Simulation summary

BaAg4Sb2 (R-3m) | HSE06 hybrid DFT | wavenumber of the lowest-lying optical phonon at the Brillouin zone centre (negative if imaginary): 39.59 cm^-1
Zr2Ru5GeSi2 (P4/mbm) | r2SCAN meta-GGA | density of states at the Fermi energy: 0.26 per eV per atom